First-principles data

Mn5GeB2 [I4/mcm]; r²SCAN; bulk modulus 126 GPa
Ag3Cu [#123]; PBEsol; bulk modulus 127 GPa
BaZnSn [#194]; r²SCAN; reflectance (450 nm) 41 %; reflectance (550 nm) 34 %; reflectance (633 nm) 47 %; reflectance (650 nm) 49 %
Ba3O2(AsO4) [Cmc21]; r²SCAN shifted to the HSE06 gap; refractive index at 589 nm (along a) 1.80; refractive index at 589 nm (along b) 1.78; refractive index at 589 nm (along c) 0.78